Simulation summary

[PBE0] LaTi₂Al₂₀ (space group Fd3̄m, No. 227): unit cell volume (Z = 8) = 3156 Å³
[GGA-PBEsol] EuMnCoAs₂ (space group I4̄m2, No. 119): unit cell volume (10 atoms) = 162.6 Å³, volume per atom = 16.26 Å³
[r2SCAN+D4] Bi₄I (space group C2/m, No. 12): unit cell volume (40 atoms) = 1510 Å³
[LDA] inverse Heusler Fe₂CoGe: unit cell volume = 173.5 Å³, number of atoms in the cell = 16, volume per atom = 10.84 Å³
[LDA] TaMoSe₃Te (space group P3m1, No. 156): unit cell volume (6 atoms) = 125.8 Å³
[r²SCAN] NaBaYF6 (space group P-62c): unit cell volume = 250.2 Å³, number of atoms in the cell = 18
[MACE-MPA-0 (machine-learned potential)] PdTa₂Ge₂ (space group C2/m, No. 12): unit cell volume = 326.4 Å³, number of atoms in the cell = 20
[GGA-PBEsol] Ba₃ZrTi₂O₉ (space group P3̄m1, No. 164): unit cell volume = 197.4 Å³, number of atoms in the cell = 15, volume per atom = 13.16 Å³
[GGA-PBEsol] MnCo (space group P6̄m2, No. 187): unit cell volume (Z = 1) = 20.22 Å³, volume per atom = 10.11 Å³
[r2SCAN+rVV10] PbMgSSe (space group R3m): unit cell volume (hexagonal axes) = 325.7 Å³, number of formula units Z = 3
[r2SCAN+D4] MgZnIn (space group F4̄3m, No. 216): unit cell volume = 255.8 Å³, number of formula units Z = 4, volume per atom = 21.32 Å³
[GGA-PBE] NbTa3Si4 (space group Pmmm): unit cell volume (8 atoms) = 126.7 Å³, volume per atom = 15.83 Å³
[r2SCAN+SOC] CsRbThSnS4 (space group P2/m): unit cell volume = 246.5 Å³, number of formula units Z = 1, volume per atom = 30.82 Å³
[PET-OMat-S (machine-learned potential)] PbCdS₂ (space group R3m, No. 160): unit cell volume (hexagonal axes) = 369.8 Å³, number of formula units Z = 3
[GGA-PBE] Hf₂N₂O (space group Cc, No. 9): unit cell volume = 253.4 Å³, number of atoms in the cell = 20
[GGA-PBE] Mg₆SiGe₂ (space group Immm, No. 71): unit cell volume (18 atoms) = 392.3 Å³
[r²SCAN] Ti₃Sn₇O₂₀ (space group Amm2, No. 38): unit cell volume (Z = 2) = 697.2 Å³
[r2SCAN+rVV10] SrTeO3 (space group R-3): unit cell volume (hexagonal axes, 30 atoms) = 549.3 Å³, volume per atom = 18.31 Å³
[r²SCAN] InCr₄Se₈ (space group F4̄3m, No. 216): unit cell volume = 1192 Å³, number of atoms in the cell = 52, volume per atom = 22.93 Å³
[PET-MAD-S 1.6+D3(BJ) (machine-learned potential)] CsNa₂CuTe₂ (space group P4mm, No. 99): unit cell volume (Z = 1) = 213.2 Å³
[LDA] Hg₂ZnSeTe₂ (space group Imm2, No. 44): unit cell volume = 352.8 Å³, number of formula units Z = 2
[PET-OMat-S (machine-learned potential)] Cu2ZnZrSe4 (space group C2): unit cell volume = 378.1 Å³, number of formula units Z = 2, volume per atom = 23.63 Å³
[GGA-PBE] GeAs₂S₂Te₂ (space group I4̄m2, No. 119): unit cell volume (14 atoms) = 337.8 Å³, volume per atom = 24.13 Å³
[r2SCAN+SOC] WMnNiAl (space group F4̄3m, No. 216): unit cell volume (Z = 4) = 201.4 Å³
[r²SCAN] CaMg₂Ni₉ (space group R3̄m, No. 166): unit cell volume (hexagonal axes, 36 atoms) = 469.8 Å³
[PET-OMAD-S (machine-learned potential)] tetragonal indium monotelluride (space group I4/mcm, No. 140): unit cell volume (Z = 8) = 489.1 Å³
[r2SCAN+rVV10] Ca₂Cu₂Sn₃ (space group Cmcm, No. 63): unit cell volume (Z = 4) = 636.4 Å³
[rSCAN] scheelite-type BaWO4 (space group I41/a): unit cell volume (24 atoms) = 401.8 Å³
[PET-OMat-S (machine-learned potential)] KPb₂ (space group Fd3̄m, No. 227): unit cell volume (24 atoms) = 881.9 Å³, volume per atom = 36.75 Å³
[GGA-PBEsol] Pt₂GeSi (space group Pmc2₁, No. 26): unit cell volume = 252.1 Å³, number of formula units Z = 4
[r²SCAN] TbErW₂N₆ (space group C2/c, No. 15): unit cell volume (Z = 4) = 592.4 Å³
[r2SCAN0] lime (calcia): unit cell volume (8 atoms) = 109.2 Å³, volume per atom = 13.65 Å³